According to r²SCAN, TlSrVO4 in P212121 (at 300 K) has a wavenumber below which vibrational modes carry 50% of the heat current of 35 1/cm and a wavenumber below which vibrational modes carry 90% of the heat current of 218 1/cm.